Simulation summary

[r²SCAN] full-Heusler GaTiRu2: hull distance = 0.0 meV/atom, cohesive energy per atom = 5.71 eV atom⁻¹, density of states at the Fermi energy = 0.79 per eV per atom, bare linear specific-heat coefficient γb = 7.48 mJ/(mol K²), density ρ = 9.54 g/cm^3
[r²SCAN] GaPt5Si in P4/mmm: hull distance = 30 meV/atom, cohesive energy per atom = 5.71 eV atom⁻¹, density of states at the Fermi energy = 0.45 per eV per atom, bare linear specific-heat coefficient γb = 7.49 mJ/(mol K²), density ρ = 16.76 g/cm^3, formation energy with SOC = -0.545 eV atom⁻¹
[r²SCAN] Ga2ZrY2 in P4/mbm: hull distance = 90 meV/atom, cohesive energy per atom = 4.47 eV atom⁻¹, density of states at the Fermi energy = 0.55 per eV per atom, bare linear specific-heat coefficient γb = 6.50 mJ/(mol K²), density ρ = 5.74 g/cm^3
[r²SCAN] Bi2RuZr3Sc3 in P-62m: hull distance = 79 meV/atom, cohesive energy per atom = 4.95 eV atom⁻¹, density of states at the Fermi energy = 1.11 per eV per atom, bare linear specific-heat coefficient γb = 23.58 mJ/(mol K²), density ρ = 7.40 g/cm^3, formation energy with SOC = -0.483 eV atom⁻¹
[r²SCAN] chalcopyrite CuInSe2 in I-42d: hull distance = 0.0 meV/atom, cohesive energy per atom = 3.40 eV atom⁻¹, density of states at the Fermi energy = 0.002 per eV per atom, bare linear specific-heat coefficient γb = 0.020 mJ/(mol K²), density ρ = 5.68 g/cm^3; vs lab value: cohesive energy 3.239 eV per atom (mass spectrometry), density 5.77 g/cm³ (chalcopyrite)
[r²SCAN] Ga4CuNi5 in P4/mmm: hull distance = 49 meV/atom, cohesive energy per atom = 4.15 eV atom⁻¹, density of states at the Fermi energy = 0.43 per eV per atom, bare linear specific-heat coefficient γb = 10.1 mJ/(mol K²), density ρ = 9.03 g/cm^3
[r2SCAN+rVV10] Se-Sb glass (32 at.% Sb, balance Se): vibrational entropy at 300 K = 5.42 k_B per atom, zero point energy EZP = 22.0 meV/atom
[GGA-PBEsol] BiAgSCl2 in Cmcm: wavenumber of the lowest-lying optical phonon at the Brillouin zone centre (negative if imaginary) = 29.22 cm-1, isotropically averaged linear thermal expansion coefficient (TEC) at 300 K = 20.84 ×10⁻⁶ K⁻¹, Grüneisen coefficient at a temperature of 300 K = 1.605, isobaric heat capacity at 300 K = 122.30 J/(mol K), entropy at 298.15 K = 207.90 J/(mol K)
[PBEsol+DMFT] L12 SnPd3: electronic heat capacity coefficient = 1.740 mJ/(mol K²)
[r²SCAN] IrCoFe4Si2 in P-4m2: hull distance = 22 meV/atom, cohesive energy per atom = 5.32 eV atom⁻¹, density of states at the Fermi energy = 0.40 per eV per atom, bare linear specific-heat coefficient γb = 7.60 mJ/(mol K²), density ρ = 9.58 g/cm^3, formation energy with SOC = -0.339 eV atom⁻¹
[r²SCAN] NiNdGe3 in Cmmm: hull distance = 2 meV/atom, density of states at the Fermi energy = 0.26 per eV per atom, bare linear specific-heat coefficient γb = 3.10 mJ/(mol K²), density ρ = 7.48 g/cm^3
[PET-MAD, harmonic, on a structure that the potential relaxed and DFT didn't] Cu3Mo in P3: upper edge divided by lower edge of the lowest-frequency gap in the phonon spectrum computed with a machine-learning force field (1 without a gap) = 1.15, ZPE (MLIP) = 30.3 meV/atom, vibrational entropy at 298 K from a machine-learning potential = 132.4 J/(mol K)
[r2SCAN+rVV10] Al9Ca5 in R-3m, temperature: 1150, phases: both: AIMD heat of fusion evaluated at 1150 K = 295 kJ/mol, DFT-MD volume difference at 1150 K (melt minus crystal, relative to the crystal) = 10.4 %, ρ_liq (1150 K, AIMD) = 2.01 g/cm^3, AIMD mean self-diffusion coefficient of the liquid at 1150 K = 1.5 10⁻⁵ cm²/s, electronic density of states at the Fermi level of the liquid at 1150 K from ab initio molecular dynamics = 0.48 per eV and atom, crystal volume V at T = 1150 K from ab initio MD = 23.71 Å³ per atom
[r2SCAN+U] MnSr2SbO6 in I4/m: S_vib(50 K) = 13 J/(mol K), S_vib(100 K) = 55 J/(mol K), S_vib(200 K) = 144 J/(mol K), S_vib(298 K) = 217 J/(mol K), S_vib(600 K) = 371 J/(mol K), S_vib(1000 K) = 493 J/(mol K)
[PBEsol+DMFT] V2Re2S3Te5 in P3m1: electronic heat capacity coefficient = 60.83 mJ/(mol K²)
[PBEsol+DMFT] CoTeI in Pmmn: electronic heat capacity coefficient = 3.648 mJ/(mol K²)
[r²SCAN] In2AgBa2 in C2/m: hull distance = 64 meV/atom, cohesive energy per atom = 2.80 eV atom⁻¹, density of states at the Fermi energy = 0.78 per eV per atom, bare linear specific-heat coefficient γb = 9.15 mJ/(mol K²), density ρ = 5.89 g/cm^3
[r²SCAN] Y4PS3 in Pm-3m: hull distance = 1 meV/atom, cohesive energy per atom = 5.80 eV atom⁻¹, density of states at the Fermi energy = 0.38 per eV per atom, bare linear specific-heat coefficient γb = 7.20 mJ/(mol K²), density ρ = 4.66 g/cm^3
[r²SCAN] IrCoNb in P63/mmc: hull distance = 21 meV/atom, cohesive energy per atom = 6.47 eV atom⁻¹, density of states at the Fermi energy = 0.54 per eV per atom, bare linear specific-heat coefficient γb = 3.84 mJ/(mol K²), density ρ = 13.66 g/cm^3, formation energy with SOC = -0.375 eV atom⁻¹
[PBEsol+DMFT] NiCoRu2 (11-20) surface in P-6m2, 6.5 Å film: electronic heat capacity coefficient = 38.256 mJ/(mol K²)
[r2SCAN+rVV10] Ag3NaCl6 in Cmmm: hull distance = 41 meV/atom, cohesive energy per atom = 2.74 eV atom⁻¹, density of states at the Fermi energy = 0.32 per eV per atom, bare linear specific-heat coefficient γb = 7.6 mJ/(mol K²), density ρ = 3.84 g/cm^3
[r²SCAN] Th3Ce5N8 in R-3m: hull distance = 2 meV/atom, cohesive energy per atom = 6.48 eV atom⁻¹, density of states at the Fermi energy = 0.75 per eV per atom, bare linear specific-heat coefficient γb = 28.2 mJ/(mol K²), density ρ = 9.24 g/cm^3, formation energy with SOC = -1.729 eV atom⁻¹
[r²SCAN] NiBi2 with antimony occupying 3 out of 16 bismuth sites: volume change relative to the constituent elements = -13.2 %, heat of formation (ΔH_form) = 0.00323 eV/atom, energy relative to competing phases = 0.067 eV/atom
[r2SCAN+rVV10] amorphous Ti63Al24La13 oxide (remark: a learned potential made the glass): vibrational entropy at 300 K = 2.04 k_B per atom, zero point energy EZP = 76.0 meV/atom
[Eliashberg theory (on r2SCAN's linear response, with PBEsol's spin-orbit correction)] rock-salt ThC in Fm-3m, spin-orbit: if heavy: isotropic Eliashberg Tc (r2SCAN, SOC-corrected where applicable) = 14.4 K, anisotropic Eliashberg Tc (r2SCAN, with any spin-orbit correction) = 16.8 K, electron-phonon coupling constant = 1.02, logarithmic average phonon frequency ω_log = 20.7 meV, Sommerfeld constant from r2SCAN with any spin-orbit coupling correction included = 5.36 mJ/(mol K²), clean-limit λL (r2SCAN, SOC-corrected where applicable) = 89 nm; vs lab value: Sommerfeld coefficient 2.92 mJ/(mol K²)
[r2SCAN+rVV10] BaLu2Te4 in Pnma: molar heat capacity at constant volume at 50 K = 98.0 J/(mol K), molar heat capacity at constant volume at 100 K = 147.7 J/(mol K), molar heat capacity at constant volume at 200 K = 167.3 J/(mol K), molar heat capacity at constant volume at 298 K = 171.5 J/(mol K), molar heat capacity at constant volume at 600 K = 173.6 J/(mol K), molar heat capacity at constant volume at 1000 K = 174.3 J/(mol K)
[r²SCAN] ordered Ba0.625Sr0.375 in Pmm2: hull distance = 0.0 meV/atom, cohesive energy per atom = 2.00 eV atom⁻¹, density of states at the Fermi energy = 0.42 per eV per atom, bare linear specific-heat coefficient γb = 0.99 mJ/(mol K²), density ρ = 3.14 g/cm^3
[r²SCAN] SnSc2Y in Cmcm: hull distance = 23 meV/atom, cohesive energy per atom = 4.41 eV atom⁻¹, density of states at the Fermi energy = 0.65 per eV per atom, bare linear specific-heat coefficient γb = 6.08 mJ/(mol K²), density ρ = 4.70 g/cm^3, formation energy with SOC = -0.550 eV atom⁻¹
[r²SCAN] ordered Mg0.8Cd0.2S in I-4m2: wavenumber of the lowest-lying optical phonon at the Brillouin zone centre (negative if imaginary) = 57.12 cm-1, isotropically averaged linear thermal expansion coefficient (TEC) at 300 K = 4.121 ×10⁻⁶ K⁻¹, Grüneisen coefficient at a temperature of 300 K = 0.475, isobaric heat capacity at 300 K = 44.22 J/(mol K), entropy at 298.15 K = 55.66 J/(mol K)
[r²SCAN] Sr2MgPd4Al3 in P-4m2: hull distance = 11 meV/atom, cohesive energy per atom = 3.98 eV atom⁻¹, density of states at the Fermi energy = 0.44 per eV per atom, bare linear specific-heat coefficient γb = 10.3 mJ/(mol K²), density ρ = 5.71 g/cm^3
[r²SCAN] BiCu2O2(PO4) in Pnma: molar heat capacity at constant volume at 50 K = 36 J/(mol K), molar heat capacity at constant volume at 100 K = 85 J/(mol K), molar heat capacity at constant volume at 200 K = 147 J/(mol K), molar heat capacity at constant volume at 298 K = 182 J/(mol K), molar heat capacity at constant volume at 600 K = 225 J/(mol K), molar heat capacity at constant volume at 1000 K = 240 J/(mol K)
[PBEsol+DMFT] NiRu2Hf3 in P4/mmm: electronic heat capacity coefficient = 11.370 mJ/(mol K²)